First-principles data

Compound & Space group & Case & Method & M$_{tot}$(with vacancy) − M$_{tot}$(pristine) [Bohr magnetons] \\
\hline
BaSiO3 & P212121 & neutral O vacancy & r2SCAN & 0.00 \\
In2SiS3 & P-1 & neutral S vacancy & r2SCAN+rVV10 & 0.00 \\